We ran r2SCAN+rVV10 on LiTl2SbS4 (I-4) and found that its Tl 6s orbital occupancy per atom is 1.9, its band center ε_6s − E_VBM of occupied Tl states is -4.06 eV, its Tl 6p orbital occupancy per atom is 0.9, its Sb 5s orbital occupancy per atom is 1.3, its band center ε_5s − E_VBM of occupied Sb states is -10.72 eV and its Sb 5p orbital occupancy per atom is 2.5.

We ran PET-MAD-S 1.6 (machine-learned potential) on WRu4Al3 (Cmmm) and found that its lowest zone-centre optic mode frequency (negative when imaginary) is 100.9 cm⁻¹.